Computed values

r2SCAN run on ZrV4Mo (F-43m, #216) finished: cell volume V = 365.7 Å³, number of formula units Z = 4
rVV10 run on NbTi2Se6 (C2/m, #12) finished: cell volume V = 416.7 Å³, number of formula units Z = 2
r2SCAN run on La2B3C2 (Cmmm, #65) finished: cell volume V = 197.0 Å³, number of formula units Z = 2
PBE run on Li3TaS4 (P-43m, #215) finished: cell volume V (8 atoms) = 227.6 Å³, volume per atom = 28.45 Å³
r²SCAN+rVV10 run on CsBeVO4 (F-43m, #216) finished: conventional cell volume = 455.8 Å³, number of atoms in the cell = 28, volume per atom = 16.28 Å³
HISS run on NbMo4Pt2Al (P-4m2, #115) finished: unit-cell volume = 122.6 Å³, number of formula units Z = 1
r2SCAN run on Ta3Pb (Cmmm, #65) (remark: doubtful) finished: unit cell volume (Z = 2) = 152.4 Å³
MACE-MPA-0 (machine-learned potential) run on PtNiSi4 (R-3m) finished: cell volume (hexagonal axes) = 539.9 Å³, number of formula units Z = 6
r2SCAN run on TiMoGaC (P-3m1) finished: unit cell volume = 107.0 Å³, number of atoms in the cell = 8
SevenNet-0 (machine-learned potential) run on lutetium scandate (P3m1, #156) finished: unit cell volume = 60.13 Å³, number of formula units Z = 1
r2SCAN run on Ba2ScRuO6 (I4/mmm) finished: cell volume (40 atoms) = 540.0 Å³, volume per atom = 13.50 Å³
PET-MAD-S 1.6+D3(BJ) (machine-learned potential) run on cubic antiperovskite Ba3NBi finished: unit cell volume (5 atoms) = 164.3 Å³